PBE+D3(BJ) run on CrVS4 in P2/m finished: cell volume = 96.44 Å³, number of formula units Z = 1
SevenNet-l3i5 (machine-learned potential) run on Y3TiCo8 in R3m finished: cell volume (hexagonal axes) = 518.1 Å³, number of formula units Z = 3, volume per atom = 14.39 Å³
DFT (r2SCAN) run on cinnabar-type mercuric selenide in P3221 finished: cell volume = 167.1 Å³, number of atoms in the cell = 6
DFT (PBEsol) run on La3Tl3Se2STe3 in Cm finished: cell volume (24 atoms) = 790.3 Å³
r²SCAN+rVV10 run on C2H7N3S2 in P-1 finished: cell volume = 267.8 Å³, number of formula units Z = 2
EAM (force field) run on Pd4Fe7PtCo4Ni4 in I4mm finished: cell volume = 484.5 Å³, number of atoms in the cell = 40
DFT (PBEsol) run on half-Heusler yttrium platinum antimonide finished: cell volume = 277.6 Å³, number of atoms in the cell = 12
DFT (PBE) run on PtPd2 in I4/mmm finished: cell volume (6 atoms) = 92.23 Å³, volume per atom = 15.37 Å³
rev-vdW-DF2 run on Li2PdBr6 in R-3 finished: cell volume (hexagonal axes, Z = 3) = 663.7 Å³, volume per atom = 24.58 Å³
DFT (r2SCAN) run on Sr4SeTe3 in Cmmm finished: cell volume (16 atoms) = 576.9 Å³, volume per atom = 36.06 Å³
DFT (PBE) run on LuFe9Ge2 in I41/amd finished: cell volume (Z = 4) = 636.0 Å³
r²SCAN+rVV10 run on RbAgBr2 in Cmcm finished: cell volume = 489.4 Å³, number of formula units Z = 4, volume per atom = 30.59 Å³
DFT (PBEsol) run on TiNb3C4 in Pm-3m finished: cell volume (8 atoms) = 86.04 Å³
HSEsol run on CaPdAu6 in I4/mmm finished: cell volume = 278.9 Å³, number of formula units Z = 2
DFT (r2SCAN) run on Hf3MoW2N6 in R32 finished: cell volume (hexagonal axes, 36 atoms) = 453.1 Å³
DFT (LDA) run on SnGeSi in Imm2 finished: cell volume = 292.6 Å³, number of formula units Z = 4, volume per atom = 24.38 Å³
Tersoff (force field) run on Ge7Si3 in R3m finished: cell volume (hexagonal axes, 30 atoms) = 654.0 Å³
DFT (r2SCAN) run on Zr4N3 in Cmmm finished: cell volume (14 atoms) = 193.8 Å³
DFT (PBEsol) run on La3CeCo2Ni2N2 in Fmmm finished: cell volume = 719.3 Å³, number of formula units Z = 4
DFT (PBEsol) run on SrZrPdTe3 in P21/m finished: cell volume (12 atoms) = 321.9 Å³
r²SCAN+rVV10 run on MgZr2CF4 in P-3m1 finished: cell volume = 101.2 Å³, number of formula units Z = 1
DFT (r2SCAN) run on Zr2CuAs in P21/m finished: cell volume = 144.2 Å³, number of formula units Z = 2
vdW-DF3-opt2 run on NO3Cl (chlorine nitrate) in P21 finished: cell volume (10 atoms) = 162.2 Å³
DFT (r2SCAN) run on hexagonal Laves phase HfFe2 finished: cell volume = 174.4 Å³, number of atoms in the cell = 12, volume per atom = 14.53 Å³